CuIn4 (Pm-3m) / PET-OMat-S (machine-learned potential) / cell volume: 135.8 Å³ / number of atoms in the cell: 5 / volume per atom: 27.16 Å³
tetragonal ordered Mg0.5Cd0.5SnP2 (I-4) / r2SCAN+rVV10 / cell volume (16 atoms): 400.0 Å³ / volume per atom: 25.00 Å³